PbHfSr₂O₆ (space group P4/mmm, #123) / GGA-PBEsol / cell volume V 143.8 Å³ / number of formula units Z 1 / volume per atom 14.38 Å³
LiBr₂F (space group P4/mmm, #123) / WC / volume of the unit cell 87.46 Å³ / number of atoms in the cell 4 / volume per atom 21.86 Å³